[DFT (PBEsol)] rhombohedral silver niobate (AgNbO3) (R-3c, no. 167): unit cell volume (hexagonal axes) = 357.2 Å³, number of formula units Z = 6
[EAM (force field)] L12-ordered Cu3Ag: unit cell volume = 53.08 Å³, number of atoms in the cell = 4, volume per atom = 13.27 Å³
[PET-OMat-S (machine-learned potential)] Hf5Ta (P-62m): unit cell volume = 130.1 Å³, number of formula units Z = 1, volume per atom = 21.68 Å³
[PET-MAD-S 1.6 (machine-learned potential)] rhombohedral RaPdBr6 (R-3m, no. 166): unit-cell volume (hexagonal axes, 24 atoms) = 771.6 Å³, volume per atom = 32.15 Å³